Calculated properties

[r²SCAN] Cs1 O8 P1 Sb2 (space group C2/m): magnetization M = 0.00 μB per atom
[SG4] Pd2AuCuSn4 (space group P-3m1), on the lattice of Co2AuCuSn4: electronic DOS in a window of about ±0.2 eV centered on the Fermi energy = 0.336 states/eV per atom
[r²SCAN] Al1 Mn4 Zr1 (space group F-43m): EFG Vzz (Zr) = -3.21 ×10²¹ V/m², Zr quadrupolar asymmetry parameter ηQ = 0.00, Zr quadrupolar coupling magnitude = 13.6 MHz, highest-frequency Zr NQR line = 4.09 MHz, EFG Vzz (Mn) = -3.72 ×10²¹ V/m², Mn quadrupolar asymmetry parameter ηQ = 0.76
[r2SCAN+rVV10] nickel monoboride (010) deposited on Ba₂ZnAs₂(010): shortest distance across the interface = 2.57 Å, dipole-induced potential shift at the interface = 2.71 eV